Within r2SCAN with HSE06's shift, amorphous Ge31Ga9Se33Te27 (remark: a learned potential made the glass) is found to have an index of refraction at 1550 nm of 3.557.

Within r²SCAN, MgHfNi2Bi2 in I-42d (calculated at 600 K) is found to have a κL along a of 3.6 W/m-K, a κL,b of 3.6 W/m-K and a lattice thermal conductivity κl in the c direction of 3.2 W/m-K.

Within r²SCAN, SrLa3Au2 in Pmc21 is found to have a calculated band gap in the presence of spin-orbit coupling of 0.00 eV.

Within self-consistent phonons (a learned potential corrected by r2SCAN+rVV10, on DFT's structure as the potential relaxed it when warm), Ge8Se7S in P-1 is found to have a F_vib(300 K, SCPH, r2SCAN-corrected MLIP) of -39.9 meV/atom, a SCPH volume V at room temperature with an interatomic potential corrected to the r2SCAN level of 23.54 Å³/atom and a lattice anharmonicity σ at room temperature calculated by SCPH with an r2SCAN+rVV10-corrected machine-learning force field of 0.23.

Sn3S4 in C2/m was studied in r2SCAN+rVV10, where its formation energy from the elements equals -0.43 eV/atom.

Within HSE06, Sr2BiSbO6 in R-3 (at p = 12 GPa) (remark: doubtful) is found to have an effective mass of electrons of 0.79 m_e.

Within r²SCAN, Mg2NiZn in Fm-3m is found to have a minimum optical phonon frequency ω_min at the Γ point (imaginary modes negative) of 103.5 1/cm.

Within r²SCAN, TaCrCo in Amm2 is found to have a formation energy from the elements of -0.03 eV/atom.

Within r2SCAN+U+rVV10, C2H18CoN2O12S2 in P-1 is found to have a formation energy from the elements of -0.97 eV/atom.

Within r2SCAN+rVV10, Rb2KTe3 in Pbam is found to have a calculated Kane parameter Ep for the transition across the lowest direct bandgap of 0.00 eV.

Within r²SCAN, Nb2GaC in R3m is found to have a volume-specific absorption cross-section σ_abs/V of a small sphere in H₂O (400–700 nm) of 12 μm²/μm³ and a volume-specific absorption cross-section σ_abs/V of a small sphere in H₂O (700–1350 nm) of 4.9 μm²/μm³.

V3Al2 in C2/c was studied in r²SCAN, where its magnetic moment per atom equals 0.00 μB/atom.

N on Se's site next to interstitial H in zinc-blende ZnSe in F-43m was studied in HSE06, where its complex binding energy (Fermi level at the valence band maximum, energy cost of separating the pair) equals 2.19 eV, its complex binding energy (Fermi level in the middle of the gap, energy cost of separating the pair) equals 2.19 eV, its complex binding energy (Fermi level at the conduction band minimum, energy cost of separating the pair) equals 0.79 eV and its complex binding energy (neutral defects, energy cost of separating the pair) equals 4.42 eV.

Within r²SCAN, a crystalline Nb3Zr gate on a-HfO2 (remark: a learned potential made the glass) is found to have a Φm,vac (separated metal slab) of 4.254 eV and a work of separation with slabs frozen at the interface geometry of 3.297 J m-2.

Within r2SCAN+rVV10, PtGeS in Pca21 is found to have a formation energy from the elements of -0.69 eV/atom.

RhIr2Al3 in P4/mmm was studied in r²SCAN, where its second-order elastic constant C11 equals 393 GPa, its second-order elastic constant C12 equals 163 GPa, its second-order elastic constant C13 equals 165 GPa, its second-order elastic constant C33 equals 389 GPa, its second-order elastic constant C44 equals 136 GPa and its second-order elastic constant C66 equals 137 GPa.

Within r²SCAN, Cs2Ni2PaS4 in C2/m is found to have an electron effective mass along [010] of 1.0 m_e and an electron effective mass along an axis tilted 23 degrees from [101] of 7.1 m_e.

GeSb3 in R-3m was studied in r2SCAN+rVV10, where its modulus of rigidity (G) equals 12.3 GPa, its Young's modulus equals 33.3 GPa, its negative ratio of transverse to axial strain equals 0.35, its ρ_calc equals 6.41 g/cm^3, its bulk modulus equals 32.9 GPa and its universal anisotropy factor AU equals 6.3.

BaPdAuSb2 in P21/m was studied in r2SCAN+rVV10, where its volume-specific absorption cross-section σ_abs/V of a small sphere in H₂O (400–700 nm) equals 20 μm²/μm³ and its volume-specific absorption cross-section σ_abs/V of a small sphere in H₂O (700–1350 nm) equals 9.1 μm²/μm³.

Within r²SCAN, CaNiRh2B in P4/mmm is found to have a magnetic moment per atom of 0.14 μB/atom.

Within r²SCAN, the (332) surface of Ta4PtP in P4/mcc is found to have a surface energy σ of 2.39 J m-2.

Sr2Cu9Al in Cmmm was studied in r²SCAN, where its resistivity × MFP, worst axis equals 18.3 ×10⁻¹⁶ Ω m².

Y2ScTiGe2 in Cmcm was studied in r²SCAN, where its modulus of rigidity (G) equals 55 GPa and its Young's modulus equals 134 GPa.

GaSb3Se4Te2 in R3m (+1.6% (0001) biaxial strain, out-of-plane dimension fixed) was studied in r2SCAN+rVV10 (remark: without LO-TO splitting), where its ω_max(Γ) equals 198 1/cm.

La3Re5O22 in R-3 was studied in r2SCAN0 (remark: without LO-TO splitting), where its ω_max(Γ) equals 1149 1/cm.

stannite-type CuZn2InS4 was studied in DD-r2SCANH with spin-orbit coupling, where its calculated electronic band gap equals 2.31 eV.

Within r2SCAN+rVV10, YRhWO6 in P21/c is found to have an atomic volume of 11.7 Å³/atom.

A Ga-on-La antisite defect in orthorhombic perovskite lanthanum gallate (defect formation energy minimized over growth conditions) was studied in r2SCAN with HSE06 band edges, where its defect formation energy of the 0 charge state for EF at the valence band edge equals 2.10 eV, its defect formation energy of the -1 charge state for EF at the valence band edge equals 6.00 eV and its defect formation energy of the -2 charge state for EF at the valence band edge equals 9.46 eV.

Within r2SCAN+rVV10, C2H5N4O3PZn in P21/c is found to have an oxygen 2p occupation number per atom of 5.1, an occupied O 2p band center relative to the valence band maximum of -2.97 eV, a nitrogen 2p occupation number per atom of 4.0, an occupied N 2p band center relative to the valence band maximum of -4.19 eV, a hydrogen 1s occupation number per atom of 0.6 and an occupied H 1s band center relative to the valence band maximum of -6.39 eV.

KCuHF6 in P1 was studied in r2SCAN shifted to the HSE06 gap, where its absorption threshold for vertical transitions at α = 1 μm⁻¹ equals 2.86 eV, its calculated absorption onset energy minus bandgap equals 0.09 eV, its absorption threshold for vertical transitions at α = 10 μm⁻¹ equals 3.19 eV, its direct absorption coefficient at 589 nm equals 0.00 per μm and its ideal PCE at 0.5 μm absorber thickness (direct transitions only) equals 5.9 %.

Within r²SCAN, the (110) surface of Ti3Sn in Cmcm (ending in TiSn over Ti) is found to have a work function Φ of 4.41 eV.

Within HSE06, Y4Sc2C3 in C2/m is found to have a calculated electronic band gap of 0.00 eV.